{"compound": "ordered Rb2Al1.5In1.5", "space_group": "Imm2", "method": "PBEsol", "remark": "doubtful: the cell and its end members may not have kept one structure", "mixing energy relative to Rb2In3 and Rb2Al3 in the I4/mmm structure [meV per atom]": 37.85}